Computed values

monoclinic RuAg2O2F4 [C2/m] | rev-vdW-DF2 | unit cell volume (Z = 2): 263.4 Å³ | volume per atom: 14.63 Å³
monoclinic SrPb2O2Se [P21/m] | r2SCAN | conventional cell volume: 282.5 Å³ | number of formula units Z: 2
rhombohedral Sc3CrO6 [R-3] | LDA | cell volume (hexagonal axes, 60 atoms): 649.8 Å³
monoclinic K4Pt2Te3Se [Cm] | HSE06 | unit-cell volume: 633.4 Å³ | number of atoms in the cell: 20
orthorhombic BaSrAl4Ge4 [Cmmm] | PBEsol | cell volume V (20 atoms): 441.1 Å³ | volume per atom: 22.05 Å³
orthorhombic ZrNbP [Pnma] | r2SCAN | unit cell volume: 205.1 Å³ | number of atoms in the cell: 12
orthorhombic BaSrTi2O6 [Amm2] | PET-MAD-S 1.6 (machine-learned potential) | volume of the conventional unit cell (20 atoms): 248.7 Å³
tetragonal Sr2Nb5O9 [P4/mmm] | r2SCAN | unit cell volume (Z = 1): 207.4 Å³ | volume per atom: 12.96 Å³
orthorhombic HfGe [Pnma] | r2SCAN | volume of the conventional unit cell: 145.3 Å³ | number of formula units Z: 4
tetragonal ZrPt6Cu [P4/mmm] | r2SCAN | conventional cell volume: 123.0 Å³ | number of formula units Z: 1
orthorhombic GeSi7 [Amm2] | PBEsol | unit-cell volume: 325.7 Å³ | number of formula units Z: 2
hexagonal ZrNbN2 [P-6m2] | PBEsol | conventional cell volume (Z = 1): 44.20 Å³
hexagonal CaAuSb [P63mc] | BEEF-vdW | conventional cell volume (Z = 2): 157.8 Å³
SrLa2Se2F4 [I4/mmm] | PBEsol+D3(BJ) | cell volume: 325.7 Å³ | number of formula units Z: 2
trigonal H2AsPZrO6 [P3] | rVV10 | cell volume: 141.8 Å³ | number of atoms in the cell: 11
tetragonal NaAg2SbS4 [I-42m] | PBE | unit cell volume: 416.1 Å³ | number of formula units Z: 2 | volume per atom: 26.00 Å³
monoclinic MgPb3I8 [P2/m] | PBE+D3(BJ) | cell volume (12 atoms): 477.9 Å³
tetragonal RhCu2Al [P4/mmm] | revTPSS | unit cell volume (Z = 1): 49.57 Å³
NbSi3C2Ge2 [P-4m2] | vdW-DF2 | volume of the unit cell: 129.9 Å³ | number of formula units Z: 1
cubic Rb2VMnF6 [Fm-3m] | PBEsol+U | conventional cell volume (40 atoms): 596.0 Å³ | volume per atom: 14.90 Å³
orthorhombic OsOCl2 [Immm] | rVV10 | cell volume V (Z = 2): 149.8 Å³ | volume per atom: 18.72 Å³
trigonal MgZnTeS [P3m1] | r2SCAN | cell volume (4 atoms): 103.1 Å³ | volume per atom: 25.77 Å³
monoclinic Cu2MgZnP4O14 [C2] | r2SCAN | cell volume: 472.5 Å³ | number of formula units Z: 2
MgTiVN3 [P63mc] | r2SCAN | unit cell volume (12 atoms): 110.5 Å³ | volume per atom: 9.210 Å³
monoclinic Ca4NiPd3Zn2 [C2] | PBEsol | volume of the unit cell: 402.8 Å³ | number of atoms in the cell: 20
orthorhombic Ag2Al [Cmcm] | SevenNet-l3i5 (machine-learned potential) | unit cell volume: 204.9 Å³ | number of atoms in the cell: 12 | volume per atom: 17.08 Å³
Ca2Pb3Sn3 [P-4m2] | PET-OMat-S (machine-learned potential) | unit cell volume (8 atoms): 230.7 Å³
LaPtPdIn [P63mc] | r2SCAN+SOC | cell volume (8 atoms): 176.1 Å³ | volume per atom: 22.02 Å³
tetragonal PrOBr [P4/nmm] | r2SCAN | volume of the unit cell (6 atoms): 129.7 Å³ | volume per atom: 21.62 Å³
orthorhombic CdGa2GeAs4 [P2221] | r2SCAN+rVV10 | cell volume (Z = 2): 379.7 Å³
cubic RhAsS [P213] | r2SCAN | volume of the unit cell (Z = 4): 195.9 Å³
orthorhombic Pb2SO [Pmma] | r2SCAN | unit cell volume: 173.9 Å³ | number of atoms in the cell: 8 | volume per atom: 21.74 Å³